Computed values

Within GGA-PBE, ordered Pt3Ge0.5Sn0.5 (P4/mmm) is found to have a unit cell volume (8 atoms) of 129.3 Å³.

Within HSE, Ca3PBrCl2 (P4/mmm) is found to have a unit cell volume (Z = 1) of 191.6 Å³ and a volume per atom of 27.37 Å³.

CdAl2S4 (P-42m) was studied in DFT-LDA, where its unit cell volume (Z = 1) equals 148.6 Å³ and its volume per atom equals 21.23 Å³.

Within HSE, IrRhPt10 (I4/mmm) is found to have a unit cell volume (24 atoms) of 357.6 Å³ and a volume per atom of 14.90 Å³.